First-principles data

When BaMg2O3(100) surface (Immm) (3.5 Å film) is calculated with r2SCAN+D3(BJ) (remark: doubtful: it includes the strain energy of another functional's geometry), the surface energy γ is 1.4 J/m².
We ran DFT-LDA on TiSiC2 (P3m1) and found that its min. optical phonon freq. at Γ (imag. as negative) is 203.3 cm⁻¹.
When LaPoBr (Pnma) is calculated with r2SCAN+rVV10, the bromine electric field gradient (Vzz) is 7.92 ×10²¹ V/m², the electric field gradient asymmetry η at the bromine nucleus is 0.23, the magnitude of the Br quadrupole coupling constant is 59.1 MHz and the highest nuclear quadrupole resonance frequency of bromine is 29.8 MHz.
When GdBi2O4Cl (P4/mmm) is calculated with HSE06 hybrid DFT, the net magnetic moment μ is 0.9 Bohr magnetons per atom.
We ran PET-OMat-S (machine-learned potential) on Cu2ZnSiSe2Te2 (C2) and found that its modulus of rigidity (Hill average) is 26.16 GPa, its Young's modulus (Voigt–Reuss–Hill average) is 67.83 GPa, its ν_VRH is 0.296, its polycrystalline P-wave velocity is 4.096 km/s, its polycrystalline shear wave velocity is 2.204 km/s and its elastic Debye temperature θD is 252.5 K.
When YAg2Ga (P6_3/mmc) is calculated with r2SCAN meta-GGA, the bare intraband plasma frequency ħω_p is 4.75 eV, the smallest principal Drude plasma energy ħω_p is 3.59 eV, the lowest plasmon energy ħω_pl is 1.74 eV, the energy width of the transparent range above the plasmon is 0.00 eV, the αs (opaque sample) is 41 % and the fraction of daylight transmitted by a 10-nm-thick film is 32 %.
We ran HSE06 hybrid DFT on conduction-band electrons in ErAgSn (P6_3mc) and found that its Seebeck coefficient at 600 K and a carrier concentration of 1e+18 cm⁻³ is -20 uV/K, its Seebeck coefficient at 600 K and a carrier concentration of 1e+19 cm⁻³ is -20 uV/K, its Seebeck coefficient at 600 K and a carrier concentration of 1e+20 cm⁻³ is -21 uV/K and its Seebeck coefficient at 600 K and a carrier concentration of 1e+21 cm⁻³ is -22 uV/K.
When an interstitial Zn atom in Ga4SnSb2Te (I-42m) is calculated with r2SCAN+rVV10 (remark: with one Ga atom pushed out of its site), the insertion voltage V_ins (one Zn atom added) is -0.67 V and the lattice volume expansion due to a single zinc interstitial is 15.9 Å3.
We ran r2SCAN+rVV10 on NH4Ga(NH3)F4 (C2/m) and found that its ΔHf is -1.4 eV atom⁻¹.
We ran r2SCAN+U on Li5CrCl8 (Cmmm) and found that its convex hull distance ΔE_hull is 0.0 meV per atom and its density is 2.31 g/cm³.
When Fe2Pd(110) surface (Immm) is calculated with r2SCAN meta-GGA, the surface energy γ is 1.9 J/m².
We ran r2SCAN with HSE06's shift on amorphous HfO2-Al2O3-La2O3-TiO2 (25.3 mol% TiO2, 20 mol% Al2O3 and 13.3 mol% La2O3, balance HfO2) (remark: a learned potential made the glass) and found that its calculated Tauc-plot optical bandgap is 4.711 eV and its n (λ = 633 nm) is 2.009.